First-principles data

[r2SCAN] Zr4NbAu3 intermetallic (P4/mmm): calculated electronic band gap E_g with SOC included = 0.00 eV
[r2SCAN] Ba8CuAu2 (C2/m): calculated electronic band gap E_g with SOC included = 0.00 eV
[r2SCAN] sodium chromium neptunium oxide Na2CrNpO6 (P21/c): calculated electronic band gap E_g with SOC included = 0.00 eV
[r2SCAN] Pd5Pt6Al intermetallic (Immm): calculated electronic band gap E_g with SOC included = 0.00 eV
[HSE06] Mo0.629W0.371Se2 (R3m), disordered solid solution: calculated electronic band gap E_g with SOC included = 1.38 eV, calculated direct band gap = 1.92 eV, calculated band gap bowing parameter = 0.06 eV, optical bowing coefficient including spin–orbit interaction = 0.00 eV
[r2SCAN] Zr3Pt2 intermetallic (P4/mbm): calculated electronic band gap E_g with SOC included = 0.00 eV
[HSE06] K2BaPb4 intermetallic (C2/c): calculated electronic band gap E_g with SOC included = 0.00 eV
[HSE06] ZrO1.75S0.25 (P21/c), disordered solid solution (remark: The cell didn't keep the structure that is given, since its atoms moved up to 1.0 Å from their sites, so its values are those of a distorted form): calculated electronic band gap E_g with SOC included = 3.57 eV
[HSE06] barium tantalum oxide BaTa4O6 (P4/mmm): calculated electronic band gap E_g with SOC included = 0.00 eV
[r2SCAN] Fe4GaSb12 (Im-3): calculated electronic band gap E_g with SOC included = 0.00 eV
[r2SCAN] Au3GeSb2 (I4/mmm): calculated electronic band gap E_g with SOC included = 0.00 eV
[HSE06] HgCd4O5 (I4/m): calculated electronic band gap E_g with SOC included = 0.00 eV
[HSE06] InRhO3 (R-3c), disordered solid solution: calculated electronic band gap E_g with SOC included = 2.69 eV
[HSE06] Hf2ZrNi4P4 (Pm): calculated electronic band gap E_g with SOC included = 0.00 eV
[r2SCAN] Ca4AgAu3 (Pmm2): calculated electronic band gap E_g with SOC included = 0.00 eV
[r2SCAN] zirconium iridium gallium silicide Zr2Ir4GaSi3 (P-4m2): calculated electronic band gap E_g with SOC included = 0.00 eV